Simulation summary

| Formula | Symmetry | Method | Remark | Total magnetic moment [μB per formula unit] |
|---|---|---|---|---|
| Ru5CoNi2 | I4/mmm | SCAN | another spin order may be lower | 2.05 |
| Na2PdH4 | #139 | PBE0 | - | 0.00 |
| In2Al2Si3O10 | #43 | r2SCAN+rVV10 | - | 0.00 |
| Mg5Ag | #38 | r²SCAN | - | 0.00 |
| Ag2PtO3 | C2/m | r²SCAN | - | 0.00 |
| NiRh6Ga5 | #71 | r²SCAN | - | 0.00 |
| LiNiSi2O6 | #15 | r2SCAN+U | - | 1.0 |
| AuSi | Cmcm | r2SCAN+rVV10 | - | 0.00 |
| ScMn2 | Cmcm | r²SCAN | - | 0.1 |
| Ca4SmAsS4 | #87 | r²SCAN | 4f moments left out | 0.00 |
| Zr2WO6 | C2/m | r2SCAN+U+rVV10 | - | 0.00 |
| Sr8RuIrO12 | #148 | PBEsol+SOC | another spin order may be lower | 2.76 |